Calculations on CaC2-type lutetium dicarbide with r²SCAN yield an unscreened plasma energy of the conduction electrons of 7.44 eV, a minimum unscreened ħω_p over polarizations of 6.87 eV, a first (lowest) plasmon energy of 3.42 eV, an above-plasmon transparency window width of 0.53 eV, a negative of the ratio of the real to the imaginary part of the permittivity at 633 nm of 12 and a solar-weighted absorptance of an optically thick sample of 11 %. With r²SCAN, we obtain for the Zr-Nb compound Zr2Nb in C2/m an unscreened plasma energy of the conduction electrons of 4.03 eV, a minimum unscreened ħω_p over polarizations of 3.62 eV, a first (lowest) plasmon energy of 17.61 eV, a negative of the ratio of the real to the imaginary part of the permittivity at 633 nm of 0.25, a solar-weighted absorptance of an optically thick sample of 35 % and a fraction of daylight transmitted by a 10-nm-thick film of 25 %. Calculations on BaSr3Pd in Pm-3m with r²SCAN yield an unscreened plasma energy of the conduction electrons of 2.65 eV, a first (lowest) plasmon energy of 4.94 eV, an above-plasmon transparency window width of 0.00 eV, a negative of the ratio of the real to the imaginary part of the permittivity at 633 nm of 0.42, a solar-weighted absorptance of an optically thick sample of 43 % and a fraction of daylight transmitted by a 10-nm-thick film of 48 %. With r2SCAN+rVV10, we obtain for indium bismuth selenide (In2BiSe) in I41/amd an unscreened plasma energy of the conduction electrons of 5.16 eV, a minimum unscreened ħω_p over polarizations of 4.76 eV, a first (lowest) plasmon energy of 13.91 eV, a solar-weighted absorptance of an optically thick sample of 41 %, a fraction of daylight transmitted by a 10-nm-thick film of 18 % and a width of the energy range where the principal components of Re ε differ in sign of 0.00 eV. Calculations on the Ca-Rh-Cu compound CaRhCu in Imma with r²SCAN yield an unscreened plasma energy of the conduction electrons of 3.77 eV, a minimum unscreened ħω_p over polarizations of 3.16 eV, a first (lowest) plasmon energy of 8.18 eV, a negative of the ratio of the real to the imaginary part of the permittivity at 633 nm of 0.19, a solar-weighted absorptance of an optically thick sample of 38 % and a fraction of daylight transmitted by a 10-nm-thick film of 24 %. Calculations on the Zr-Ti-Fe compound ZrTi5Fe6 in Cmmm with r²SCAN yield an unscreened plasma energy of the conduction electrons of 3.51 eV, a minimum unscreened ħω_p over polarizations of 3.22 eV, a first (lowest) plasmon energy of 10.19 eV, a solar-weighted absorptance of an optically thick sample of 44 %, a fraction of daylight transmitted by a 10-nm-thick film of 11 % and a width of the energy range where the principal components of Re ε differ in sign of 0.00 eV. Calculations on CaPt5Ga2 in Immm with r²SCAN yield an unscreened plasma energy of the conduction electrons of 4.76 eV, a minimum unscreened ħω_p over polarizations of 3.57 eV, a solar-weighted absorptance of an optically thick sample of 40 %, a fraction of daylight transmitted by a 10-nm-thick film of 18 %, a width of the energy range where the principal components of Re ε differ in sign of 0.00 eV and an average interband ε₂ between 800 and 2500 nm of 29. Calculations on scandium hafnium arsenide (ScHf2As3) in C2/m with r²SCAN yield an unscreened plasma energy of the conduction electrons of 3.07 eV, a minimum unscreened ħω_p over polarizations of 2.58 eV, a first (lowest) plasmon energy of 19.04 eV, a solar-weighted absorptance of an optically thick sample of 56 %, a fraction of daylight transmitted by a 10-nm-thick film of 39 % and a width of the energy range where the principal components of Re ε differ in sign of 0.00 eV. Calculations on rhodium platinum boride (RhPt3B2) in Pm with r²SCAN yield an unscreened plasma energy of the conduction electrons of 5.29 eV, a minimum unscreened ħω_p over polarizations of 4.21 eV, a first (lowest) plasmon energy of 16.72 eV, a solar-weighted absorptance of an optically thick sample of 44 %, a fraction of daylight transmitted by a 10-nm-thick film of 27 % and a width of the energy range where the principal components of Re ε differ in sign of 0.00 eV. With r²SCAN, we obtain for the Pd-Au-In compound Pd4Au3In in I4/mmm an unscreened plasma energy of the conduction electrons of 4.51 eV, a minimum unscreened ħω_p over polarizations of 4.39 eV, a negative of the ratio of the real to the imaginary part of the permittivity at 633 nm of 0.47, a solar-weighted absorptance of an optically thick sample of 34 %, a fraction of daylight transmitted by a 10-nm-thick film of 28 % and a width of the energy range where the principal components of Re ε differ in sign of 0.00 eV. Calculations on lanthanum iridium palladium germanide (La2IrPdGe4) in Amm2 with r²SCAN yield an unscreened plasma energy of the conduction electrons of 4.30 eV, a minimum unscreened ħω_p over polarizations of 2.30 eV, a first (lowest) plasmon energy of 13.23 eV, a solar-weighted absorptance of an optically thick sample of 45 %, a fraction of daylight transmitted by a 10-nm-thick film of 32 % and a width of the energy range where the principal components of Re ε differ in sign of 0.00 eV. With r²SCAN, we obtain for the Hf-Ru compound Hf3Ru in Immm an unscreened plasma energy of the conduction electrons of 4.04 eV, a minimum unscreened ħω_p over polarizations of 3.74 eV, a first (lowest) plasmon energy of 19.38 eV, a solar-weighted absorptance of an optically thick sample of 43 %, a fraction of daylight transmitted by a 10-nm-thick film of 20 % and a width of the energy range where the principal components of Re ε differ in sign of 0.00 eV. Calculations on the Ti-Zn-Ga compound TiZn2Ga in P4/mmm with r²SCAN yield an unscreened plasma energy of the conduction electrons of 4.78 eV, a minimum unscreened ħω_p over polarizations of 4.37 eV, a first (lowest) plasmon energy of 14.85 eV, a solar-weighted absorptance of an optically thick sample of 49 %, a fraction of daylight transmitted by a 10-nm-thick film of 24 % and a width of the energy range where the principal components of Re ε differ in sign of 0.00 eV. With r²SCAN, we obtain for MgPtAu2 in I-4m2 an unscreened plasma energy of the conduction electrons of 6.50 eV, a minimum unscreened ħω_p over polarizations of 5.75 eV, a negative of the ratio of the real to the imaginary part of the permittivity at 633 nm of 0.41, a solar-weighted absorptance of an optically thick sample of 36 %, a fraction of daylight transmitted by a 10-nm-thick film of 28 % and a width of the energy range where the principal components of Re ε differ in sign of 0.00 eV. With r²SCAN, we obtain for zirconium titanium telluride (ZrTi2Te) in Cmcm an unscreened plasma energy of the conduction electrons of 2.05 eV, a minimum unscreened ħω_p over polarizations of 1.89 eV, a first (lowest) plasmon energy of 17.95 eV, a solar-weighted absorptance of an optically thick sample of 44 %, a fraction of daylight transmitted by a 10-nm-thick film of 24 % and a width of the energy range where the principal components of Re ε differ in sign of 0.00 eV. Calculations on the W-Mo compound WMo2 in Cmcm with r²SCAN yield an unscreened plasma energy of the conduction electrons of 7.65 eV, a minimum unscreened ħω_p over polarizations of 7.58 eV, a first (lowest) plasmon energy of 15.29 eV, a solar-weighted absorptance of an optically thick sample of 35 %, a fraction of daylight transmitted by a 10-nm-thick film of 15 % and a width of the energy range where the principal components of Re ε differ in sign of 0.00 eV.